DFT results

1. SmBiW2O9 (space group Pnma): HSEsol unit cell volume 717.1 Å³, number of atoms in the cell 52
2. monoclinic MnNbO4 (space group No. 12): r2SCAN+U unit cell volume 308.9 Å³, number of atoms in the cell 24
3. rhombohedral Ca2Y7Pd6 (space group No. 146): r2SCAN meta-GGA unit cell volume (hexagonal axes, 45 atoms) 1109 Å³
4. monoclinic NaTlIn2Br4 (space group No. 10): r2SCAN+rVV10 unit cell volume (8 atoms) 265.9 Å³
5. monoclinic calcium chloride iodide (CaICl) (space group No. 14): r2SCAN+rVV10 unit cell volume 424.6 Å³, number of formula units Z 4
6. trigonal Ba3Ti2SnO9 (space group No. 164): rigid-ion Morse (force field) unit cell volume (Z = 1) 198.1 Å³
7. monoclinic Sn3O4F4 (space group No. 14): r2SCAN+rVV10 unit cell volume (44 atoms) 572.0 Å³, volume per atom 13.00 Å³
8. sulfamide (O2N2H4S): DFT (PBE) unit cell volume 776.9 Å³, number of formula units Z 8, volume per atom 10.79 Å³
9. rhombohedral CaMgS2 (space group No. 166): r2SCAN meta-GGA unit cell volume (hexagonal axes, 12 atoms) 243.0 Å³, volume per atom 20.25 Å³
10. monoclinic Sr4CuRh2O9 (space group No. 5): r2SCAN meta-GGA unit cell volume 1299 Å³, number of formula units Z 6
11. monoclinic K2ScSbTeS3 (space group No. 6): r2SCAN meta-GGA unit cell volume (Z = 1) 216.7 Å³
12. Mg(SeCN)2 (space group C2/m): r2SCAN+rVV10 unit cell volume (14 atoms) 269.4 Å³